| Formula | Symmetry | System | Theory | r2SCAN superconducting transition temperature from isotropic Eliashberg theory including any spin-orbit correction [K] |
|---|---|---|---|---|
| Co7NiSi16 | Fm-3m | - | isotropic Eliashberg theory in r²SCAN | 0.0 |
| CuRhSe4 | P2_1/c | spin-orbit: if heavy | isotropic Eliashberg theory in r²SCAN | 0.2 |